Hf2N2O (I4/mmm), F on the O site; DD-RSH-CAM; transition level above valence band (+1/0) 3.82 eV; transition level below conduction band (+1/0) 0.04 eV
BaMg2P2 (P-3m1), La on the Ba site; HSE06 hybrid DFT; transition level above valence band (+1/0) 1.76 eV; transition level below conduction band (+1/0) 0.03 eV
beta-Ga2O3 (C2/m), Ca on Ga's site next to Ti on Ga's site; PBE0; transition level above valence band (+1/0) 0.87 eV
AlO3Si (P-31m), Cl on the O site; DD-RSH-CAM; transition level above valence band (+1/0) 5.77 eV; transition level below conduction band (+1/0) 3.00 eV; transition level above valence band (0/-1) 6.36 eV; transition level below conduction band (0/-1) 2.41 eV
Ruddlesden-Popper Ba2O4Sn, Al on the Sn site; r2SCAN with HSE06 band edges (remark: further charges may be stable); transition level above valence band (0/-1) 1.35 eV; transition level below conduction band (0/-1) 3.02 eV
SrCa3Ge2 (Pmc21), Sr vacancy; r2SCAN with HSE06 band edges (remark: further charges may be stable); transition level above valence band (+1/-2) 0.05 eV; transition level below conduction band (+1/-2) 0.76 eV
O5V2 (Pnma), O self-interstitial; DD-RSH-CAM; transition level above valence band (+4/+2) 0.68 eV; transition level below conduction band (+4/+2) 4.25 eV; transition level above valence band (+2/+1) 3.00 eV; transition level below conduction band (+2/+1) 1.92 eV; transition level above valence band (+1/0) 3.60 eV; transition level below conduction band (+1/0) 1.33 eV
GeHg2O4 (Fddd), N on the O site; HSE06 hybrid DFT; transition level above valence band (+1/0) 0.51 eV; transition level below conduction band (+1/0) 1.78 eV; transition level above valence band (0/-1) 1.66 eV; transition level below conduction band (0/-1) 0.63 eV
zinc-blende AsGa (F-43m), interstitial C atom; DD-RSH-CAM; transition level above valence band (+2/+1) 0.02 eV; transition level below conduction band (+2/+1) 1.51 eV; transition level above valence band (+1/0) 0.58 eV; transition level below conduction band (+1/0) 0.94 eV
triclinic Mg2O7V2, interstitial H atom; HSE06 hybrid DFT; transition level above valence band (+1/0) 2.55 eV; transition level below conduction band (+1/0) 1.92 eV; transition level above valence band (0/-1) 3.28 eV; transition level below conduction band (0/-1) 1.19 eV
half-Heusler TiPtGe (F-43m), Al on Ge's site; r2SCAN with HSE06 band edges; transition level above valence band (0/-1) 0.04 eV; transition level below conduction band (0/-1) 1.58 eV
monoclinic ZrO2 (P21/c), Al on Zr's site next to Ga on Zr's site; PBE0 (remark: the host may rearrange around Al_Zr–Ga_Zr(+1)); transition level above valence band (+1/0) 0.91 eV
wolframite-type MgMoO4 (P2/c), interstitial Mo; r2SCAN with HSE06 band edges (remark: further charges may be stable); transition level above valence band (+2/+1) 2.75 eV; transition level below conduction band (+2/+1) 1.20 eV; transition level above valence band (+1/0) 3.03 eV; transition level below conduction band (+1/0) 0.92 eV
O4ScY (Cm), vacancy on the O sublattice, 2a position with (x, y, z) = (0.33, 0, 0.1); r2SCAN with HSE06 band edges; transition level above valence band (0/-1) 2.56 eV; transition level below conduction band (0/-1) 2.89 eV; transition level above valence band (-1/-2) 2.56 eV; transition level below conduction band (-1/-2) 2.89 eV
RbMgAsI6 (P312), Li on Mg's site; r2SCAN+rVV10 with HSE06 band edges (remark: further charges may be stable); transition level above valence band (0/-1) 1.20 eV; transition level below conduction band (0/-1) 2.02 eV
P3Sr (C2/m), S on the P site, 8j, frac. coords. 0.15 0.25 0.99; HSE06 hybrid DFT (remark: further charges may be stable); transition level above valence band (+1/-1) 0.62 eV; transition level below conduction band (+1/-1) 0.35 eV
bixbyite In2O3 (Ia-3), W on In's site next to interstitial H; r2SCAN meta-GGA (remark: at or just beyond a band edge in HSE06); transition level above valence band (+3/+1) 1.87 eV
hexagonal BaAl2O4 (P63), interstitial Al; HSE06 hybrid DFT; transition level above valence band (+3/+1) 4.28 eV; transition level below conduction band (+3/+1) 1.52 eV; transition level above valence band (+1/0) 4.99 eV; transition level below conduction band (+1/0) 0.81 eV
Bi2Se3 (C2/m), O on the Se site, 4i position, fractional coordinates 0.17, 0, 0.14; r2SCAN+rVV10 with HSE06 band edges; transition level above valence band (+2/0) 0.40 eV; transition level below conduction band (+2/0) 0.44 eV
tetragonal BaO3Ti, vacancy on the Ti sublattice; HSE06 hybrid DFT (remark: By its imaginary polar vibration the perfect crystal would distort at 0 K, and these numbers are for the undistorted form); transition level above valence band (+1/-4) 0.96 eV; transition level below conduction band (+1/-4) 2.39 eV
ZnPtF6 (R-3), O on F's site; r2SCAN with HSE06 band edges; transition level above valence band (+1/0) 1.05 eV; transition level below conduction band (+1/0) 3.31 eV; transition level above valence band (0/-1) 3.17 eV; transition level below conduction band (0/-1) 1.19 eV
GeS2 (I-42d), Cl on the S site; HSE06 hybrid DFT; transition level above valence band (+1/0) 2.17 eV; transition level below conduction band (+1/0) 1.53 eV; transition level above valence band (0/-1) 2.20 eV; transition level below conduction band (0/-1) 1.50 eV
Ge2K2O7Zr (C2/c), Dy on the K site; HSE06 hybrid DFT (remark: further charges may be stable; 4f levels left out); transition level above valence band (+2/0) 3.98 eV; transition level below conduction band (+2/0) 1.96 eV
AgCuS (Pnma), Cu self-interstitial; r2SCAN with HSE06 band edges; transition level above valence band (+1/0) 1.13 eV; transition level below conduction band (+1/0) 0.09 eV